First-principles data

Formula  Symmetry  Functional  Result
Au₅SiSb  P4/mmm  vdW-DF2  unit cell volume 153.8 Å³; number of atoms in the cell 7
VNi₄Ge  C2/m  r2SCAN  cell volume V 134.8 Å³; number of atoms in the cell 12; volume per atom 11.23 Å³